Simulation summary

O4Pb2Tc (#135) / r²SCAN / total magnetic moment per formula unit: 0.00 μB
Mg2PoTe (#166) / r2SCAN+rVV10 / total spin moment: 0.00 μB/formula unit
Hg5K16Te8 (#123) / r²SCAN / magnetic moment per formula unit: 0.00 μB
Fe2Ni3PdPt2 (#12) / GGA-PBEsol (remark: another spin order may be lower) / net moment: 9.45 μB/formula unit